When Rh3Mg2In [P4/mmm] is calculated with DFT (PBEsol), the cell volume V (6 atoms) is 91.09 Å³.

When Cs2KPdCl5F [Cm] is calculated with vdW-DF2, the cell volume V (Z = 2) is 609.0 Å³ and the volume per atom is 30.45 Å³.

We ran r²SCAN+rVV10 on Pd2CsP2 [C2/m, #12] and found that its conventional cell volume (10 atoms) is 243.3 Å³.

We ran DFT (r2SCAN) on hexagonal InGaO3 [P63/mmc, #194] and found that its cell volume is 115.0 Å³, its number of formula units Z is 2 and its volume per atom is 11.50 Å³.

When ordered Zn0.75Cd0.25S [Pm-3m, #221] is calculated with SevenNet-0 (machine-learned potential), the unit cell volume (8 atoms) is 142.9 Å³.

We ran DFT (PBEsol) on MoZrN2 [P-3m1, #164] and found that its cell volume is 43.42 Å³ and its number of formula units Z is 1.

We ran PET-OMAD-S (machine-learned potential) on ordered In0.25Ga0.75P0.5Sb0.5 [R3m, #160] and found that its volume of the unit cell (hexagonal axes) is 609.1 Å³, its number of atoms in the cell is 24 and its volume per atom is 25.38 Å³.

We ran PET-OMAD-S (machine-learned potential) on Hf2Ti2CN3 [Pmmm] and found that its unit cell volume is 84.79 Å³ and its number of atoms in the cell is 8.

When FeC2 [Immm, #71] is calculated with DFT (r2SCAN), the unit cell volume is 46.52 Å³ and the number of atoms in the cell is 6.

We ran DFT (PBE) on ZnBe5O6 [P31m, #157] and found that its cell volume V (Z = 1) is 93.25 Å³ and its volume per atom is 7.771 Å³.

When Zn2Hg4SSe5 [P3m1] is calculated with DFT (r2SCAN), the unit-cell volume is 320.6 Å³ and the number of formula units Z is 1.

We ran DFT (r2SCAN) on HfVRh6 [P4/mmm] and found that its unit cell volume is 113.8 Å³ and its number of formula units Z is 1.

When TiOF2 [R-3, #148] is calculated with DFT (r2SCAN), the unit cell volume (hexagonal axes, 72 atoms) is 1261 Å³ and the volume per atom is 17.52 Å³.

When 1T-SnSe2 [P-3m1, #164] is calculated with r²SCAN+rVV10, the cell volume (Z = 1) is 78.99 Å³ and the volume per atom is 26.33 Å³.

When corundum-type Ta2Mg4O9 is calculated with hybrid DFT (HSE06), the conventional cell volume (Z = 2) is 322.8 Å³.

When η-UO3 is calculated with DFT (r2SCAN), the cell volume V (16 atoms) is 215.9 Å³.

When rock-salt ScS is calculated with MACE-MPA-0 (machine-learned potential), the unit cell volume (Z = 4) is 140.9 Å³.

We ran DFT (PBE) on MgZnSnSe4 [C2/m] and found that its volume of the conventional unit cell (Z = 4) is 704.9 Å³ and its volume per atom is 25.17 Å³.

When HfLi2N2 [P-3m1, #164] is calculated with SevenNet-l3i5+D3(BJ) (machine-learned potential), the conventional cell volume (Z = 1) is 48.25 Å³.

We ran r²SCAN+U on Fe3AsO6 [R3, #146] and found that its unit-cell volume (hexagonal axes, 30 atoms) is 406.5 Å³.

We ran PET-OMAD-S (machine-learned potential) on TlPt2Hf2Sb [I-42d, #122] and found that its cell volume (24 atoms) is 507.1 Å³.

When CuNaKRbF6 [F-43m, #216] is calculated with SOGGA, the unit-cell volume (40 atoms) is 572.1 Å³ and the volume per atom is 14.30 Å³.

When Mg2CaSrAg2Si2N6 [C2, #5] is calculated with MACE-MPA-0+D3(BJ) (machine-learned potential), the cell volume is 353.8 Å³ and the number of formula units Z is 2.

When SrAg [Cmcm] is calculated with DFT (r2SCAN), the cell volume V (Z = 4) is 253.2 Å³.